First-principles data

DFT-r2SCAN predicts that the (101) surface of marcasite-type RuAs2 (Pnnm) (ending in As over Ru) has a surface energy γ of 1.39 J m-2.
DFT-r2SCAN gives CaMg2Au8 (C2/m, monoclinic) a ħω_p of 5.26 eV, an rms Fermi velocity ⟨v_F²⟩^(1/2) of 8.81 ×10⁵ m/s, a λ × ρ_0 of 16.8 ×10⁻¹⁶ Ω m², a ħω_p,min of 4.58 eV, a maximum plasma energy ħω_p of 5.71 eV and an electrical resistivity times electron mean free path (ρ·λ) for transport along the best axis of 14.1 ×10⁻¹⁶ Ω m².
DFT-r2SCAN gives V5Al2C3 (R-3m, rhombohedral) a ρλ along the worst axis of 69.1 ×10⁻¹⁶ Ω m².
PBE0 gives neutral interstitial Sr in SrCaMo2O8 (I-4m2, tetragonal) (36-atom supercell) a calculated max. energy gap near E_F of 3.010 eV, a calculated highest occupied to lowest unoccupied eigenvalue gap of 2.497 eV, a total magnetization of the cell of 0.000 μB and a largest atomic spin magnetic moment of 0.503 μB.
r²SCAN+D3(BJ) gives a sheet of Bi2Sb2STe5 (P2/m) (2 layers) a cleaving energy of 0.33 J m-2.
DFT-r2SCAN predicts that RbZn(SO4)Cl (P21/c, monoclinic) has a stiffness coefficient c46 of -4.9 GPa.
DFT-r2SCAN gives Ac2PH2Br (P-3m1, trigonal) an energy above the convex hull of 0.0 meV per atom, a cohesive energy of 4.19 eV/atom, a volumetric mass density of 6.96 g/cm3 and a formation energy E_f calculated with spin–orbit coupling (SOC) of -1.446 eV/atom.
r²SCAN+U gives SrFeSbO5 (C2/c) a strontium phonon band centre of 133 1/cm, an iron phonon band centre of 283 1/cm, an antimony phonon band centre of 241 1/cm and an oxygen phonon band centre of 438 1/cm.
DFT-r2SCAN gives Hf2Mn2Al (P4/mbm, tetragonal) a cell volume per atom of 17.4 Å³ per atom.
TASK gives ZrMoS4 (Pm, monoclinic) (+1.5% biaxial strain parallel to (001)) a DOS within ~0.2 eV of E_F of 0.509 states/eV per atom.
PET-MAD-S 1.6 (machine-learned potential) predicts that Hf4RhAu (P4/mmm, tetragonal) has a wavenumber of the lowest-lying optical phonon at the Brillouin zone centre (negative if imaginary) of 59.52 1/cm.
DFT-r2SCAN predicts that Ba2CrMoO6 (Fm-3m) (remark: metallic, and in good metals electrons carry most of the heat) has a Debye average elastic wave velocity (v_m) of 4.29 km s⁻¹, a highest acoustic velocity v_max over all propagation directions of 6.86 km s⁻¹, a minimum sound velocity over all directions of 3.67 km s⁻¹, a polycrystalline specific acoustic impedance ρv_L of 45.6 MRayl and a Cahill–Watson–Pohl κ_L,min at room temperature of 1.21 W m-1 K-1.
MACE-MPA-0 (machine-learned potential) predicts that TaV2C (P63/mmc) has a wavenumber of the lowest-lying optical phonon at the Brillouin zone centre (negative if imaginary) of 21.49 1/cm.
the study of a defect (r²SCAN, along one configuration coordinate) gives a Ca atom occupying an Y lattice site in YAl7N8 (Cm, monoclinic) a defect luminescence FWHM at room temperature of 0.57 eV and a Huang–Rhys parameter S of the defect center of 10.1.
DFT-r2SCAN predicts that ordered YAs0.8P0.2 (I4/m, tetragonal) has an incompressibility of 83 GPa.
DFT-r2SCAN gives Ca2Ir3Si (R-3m) a density of states at the Fermi level with spin-orbit coupling of 0.80 per eV per atom and an atomisation energy per atom including spin-orbit effects of 5.34 eV/atom.
DFT-r2SCAN gives ScZr2O3 (P-62m, hexagonal) a magnetic moment of 0.00 μB/atom.
r²SCAN+rVV10 with HSE06 band edges predicts that O on F's site in In2GaF5 (C2/c) (site 4e at 0 0.84 0.25, in the growth that favours it most) has a formation energy at the VBM for charge state +1 of -0.09 eV, a formation energy at the VBM for charge state 0 of 0.89 eV and a formation energy at the VBM for charge state -1 of 1.72 eV.
r²SCAN+rVV10 predicts that Ba2Cu2USe5 (C2/m) has a mean Ba Bader volume of 26.6 Å^3, a mean Cu Bader volume of 14.4 Å^3, a mean U Bader volume of 20.5 Å^3 and a mean Se Bader volume of 31.1 Å^3.
r²SCAN+rVV10 gives GdBiTe3 (R3m, rhombohedral) an interlayer sliding barrier of 3.18 meV/Å^2 and a sliding energy barrier (higher value if there are two interlayer gaps) of 3.18 meV/Å^2.
DFT-r2SCAN gives Ti3C2N (Immm, orthorhombic) a titanium phonon band centre of 292 1/cm, a carbon phonon band centre of 607 1/cm and a nitrogen phonon band centre of 519 1/cm.
DFT-r2SCAN gives Ba2Ag5In5 (Amm2, orthorhombic) a real permittivity ε′ at 633 nm of -7.5 and an imaginary relative permittivity (2nk) at 633 nm of 20.
DFT (LDA) gives CsKZn2Sb2 (P-3m1, trigonal) a calculated E_g (direct) of 0.406 eV.
r²SCAN+U+rVV10 gives Mo3N2Cl11 (Pca21) a Mo 4d electron count per atom (filled states) of 3.9, an occupied Mo 4d band center relative to the valence band maximum of -3.82 eV, a N 2p electron count per atom (filled states) of 3.5, an occupied N 2p band center relative to the valence band maximum of -3.37 eV, a Cl 3p electron count per atom (filled states) of 5.3 and an occupied Cl 3p band center relative to the valence band maximum of -2.25 eV.